Computed values

A neutral sulfur vacancy in CuGeAsS (Pca21) (S-rich regime) was studied in DFT-r2SCAN, where its formation energy E_f equals 1.9 eV. Within DFT-r2SCAN, Mg5TiO4(BO3)2 (Pmc21) is found to have an electric field gradient V_zz at Ti of -4.27 ×10²¹ V/m², an asymmetry parameter of the electric field gradient at Ti of 0.58, a magnitude of C_Q(Ti) of 25.5 MHz and a highest Ti NQR frequency of 5.27 MHz. Within r2SCAN+rVV10, C20H20Cu5N6O14 (P-1) is found to have a shear elastic modulus of 11.2 GPa, an elastic modulus (E) of 28.8 GPa, a ν of 0.28, a crystallographic density D_x of 2.38 g/cc, a bulk modulus (K) of 19.0 GPa and a universal anisotropy index (5G_V/G_R + K_V/K_R − 6) of 4.4. C2H10N2Nd2O16S4 (P-1) was studied in r2SCAN+rVV10, where its elastic stiffness constant C24 equals 2.1 GPa, its elastic stiffness constant C25 equals 2.8 GPa, its elastic stiffness constant C26 equals -3.3 GPa, its elastic stiffness constant C34 equals -4.6 GPa, its elastic stiffness constant C35 equals -11.1 GPa and its elastic stiffness constant C36 equals -1.0 GPa. Ag2CoSn3Se8 (R-3m) was studied in DFT-r2SCAN, where its ω_p equals 1.03 eV, its square root of the mean-square Fermi velocity equals 2.23 ×10⁵ m/s, its λ × ρ_0 equals 119 ×10⁻¹⁶ Ω m², its lowest plasma frequency ω_p equals 1.00 eV, its largest intraband plasma frequency equals 1.04 eV and its electrical resistivity times electron mean free path (ρ·λ) for transport along the best axis equals 114 ×10⁻¹⁶ Ω m². Experimentally, Cd(OH)2 (P-3m1) has a density of 4790 kg/m³ (trigonal, 288 K). Within r2SCAN+rVV10, β-cadmium hydroxide is found to have an energy above hull (E_hull) of 0.0 meV atom⁻¹, an E_coh of 3.53 eV atom⁻¹ and a crystallographic density D_x of 5.01 g/cc. Within DFT (LDA), InGaAl2O6 (Cm) (remark: doubtful: it includes the strain energy of another functional's geometry) is found to have an enthalpy of formation of -2.7 eV atom⁻¹. Electrons in Ca2BiSbO6 (R3) was studied in HSE06 with spin–orbit coupling, where its thermoelectric power at room temperature and a carrier density of 1e+18 cm⁻³ equals -566 μV/K, its thermoelectric power at room temperature and a carrier density of 1e+19 cm⁻³ equals -369 μV/K, its thermoelectric power at room temperature and a carrier density of 1e+20 cm⁻³ equals -184 μV/K and its thermoelectric power at room temperature and a carrier density of 1e+21 cm⁻³ equals -63 μV/K. Within DFT-r2SCAN, Zn2(PO4)(OH) (zinc hydroxyphosphate) (P-1) is found to have an elastic stiffness constant C44 of 39.4 GPa, an elastic stiffness constant C55 of 35.0 GPa, an elastic stiffness constant C66 of 43.3 GPa, an elastic stiffness constant C14 of -0.7 GPa, an elastic stiffness constant C15 of 19.6 GPa and an elastic stiffness constant C16 of 8.2 GPa. Na3Ag3MnCl8 (R-3m) was studied in DFT-HSE06, where its maximum absolute site-projected moment within Mn spheres equals 4.53 μB. A neutral interstitial hydrogen atom in RbKPb2I6 (R3) (30-atom supercell) was studied in DFT-HSE06, where its computed widest band gap in the vicinity of the Fermi level equals 2.451 eV and its computed energy of the lowest unoccupied state relative to the highest occupied state equals 0.000 eV. Within r2SCAN shifted to the HSE06 gap, KClF4 (potassium tetrafluorochlorate) (I4/mcm) is found to have a direct absorption onset at α = 1 μm⁻¹ of 6.35 eV, a computed absorption threshold measured from the band-gap energy of 0.84 eV, a direct absorption onset at α = 10 μm⁻¹ of 6.49 eV, a direct absorption coefficient at 589 nm of 0.00 per μm and an ideal solar cell efficiency η (thickness L = 0.5 μm, direct absorption) of 0.0 %. F-43m ZrCoBi(110) on Pa-3 SrN2O6(110) was studied in r2SCAN+rVV10, where its work of separation per unit area equals 1.82 J m⁻², its shortest nearest-neighbor distance across the interface equals 1.72 angstrom and its interface dipole equals -0.229 eV. Within a dielectric-dependent hybrid with spin–orbit coupling, a CaZrO3/KTaO3 heterostructure on NdScO3(001) is found to have a VBO (CaZrO3 relative to KTaO3) of -0.338 eV, a computed bandgap of CaZrO3 of 6.144 eV and a computed bandgap of KTaO3 of 3.717 eV. Within DFT-r2SCAN, C49 TiSi2 (Cmcm) is found to have an electric field gradient V_zz at Ti of -0.75 ×10²¹ V/m², an asymmetry parameter of the electric field gradient at Ti of 0.32, a magnitude of C_Q(Ti) of 4.48 MHz and a highest Ti NQR frequency of 0.951 MHz. SrLa3Ni8 (R3m) was studied in DFT-r2SCAN, where its computed band gap equals 0.0 eV.